HSE06 + spin-orbit coupling run on SnBe₂SiAs₄ (No. 82), positive charge carriers (holes) finished: thermoelectric power (TEP) at 900 K with doping of 1e+18 per cubic centimetre = 601 uV/K, thermoelectric power (TEP) at 900 K with doping of 1e+19 per cubic centimetre = 406 uV/K, thermoelectric power (TEP) at 900 K with doping of 1e+20 per cubic centimetre = 228 uV/K, thermoelectric power (TEP) at 900 K with doping of 1e+21 per cubic centimetre = 99 uV/K
r2SCAN+rVV10 with HSE06 band edges run on R3̄m nickel chloride (0001)/P3̄m1 neodymium oxysulfide (0001) junction (remark: 4f levels left out) finished: VBM of NiCl₂ relative to Nd₂O₂S = -2.56 eV, CBM of NiCl₂ relative to Nd₂O₂S = -2.22 eV